Computed values

Q: What does r2SCAN give for hexagonal Mg14CrZn (P-6m2)?
A: The total magnetization is 0.00 μB per formula unit.

Q: What does HSE06 give for rhombohedral H4MnSb3NS6 (R3) (remark: another spin order may be lower)?
A: The total spin moment is 5.00 μB/formula unit.

Q: What does r2SCAN give for BaGaSn (P3m1)?
A: The net magnetic moment is 0.00 μB/formula unit.

Q: What does r2SCAN give for TiVFe4Ge2 (R-3m)?
A: The net magnetic moment per f.u. is 0.00 μ_B.

Q: What does r2SCANh give for Rb2SnO3 (Cmcm)?
A: The magnetic moment is 0.00 μB/formula unit.

Q: What does r2SCAN give for tetragonal Zr2Ni9Cu (P4/mmm)?
A: The magnetic moment is 1.74 μB per formula unit.

Task: estimate the r2SCAN result for trigonal NaCaLuF6 (P3).
Answer: total spin moment per formula unit 0.00 μB

Task: estimate the r2SCAN+U result for orthorhombic LiFeO(PO4) (Cmme) (remark: the magnetic order is undecided).
Answer: net magnetic moment 4.0 μB per formula unit